First-principles data

formula & theory & remark & result \\
\hline
P63/mmc TaS2(0001) on P63/mmc InGaO3(0001) & r2SCAN+rVV10 & this method failed a lab check: work of separation & work of interfacial separation 0.279 J/m^2 \\
tetragonal CdZnTe$_2$(112) [zincblende (110)]/rhombohedral KSmS$_2$(10$\bar{1}$4) & r2SCAN+rVV10 & - & work of interfacial separation 0.41 J/m^2; closest atomic contact across the interface 2.60 angstrom; interface dipole 1.00 eV \\
orthorhombic SnS(100)/rhombohedral RbLaSe$_2$(0001) & r2SCAN+rVV10 & - & work of interfacial separation 0.230 J/m^2; closest atomic contact across the interface 3.39 angstrom; interface dipole 1.09 eV \\
hexagonal Ti$_2$AlC(0001)/tetragonal CoPt(101) & r2SCAN+rVV10 & - & work of interfacial separation 5.29 J/m^2; closest atomic contact across the interface 2.47 angstrom \\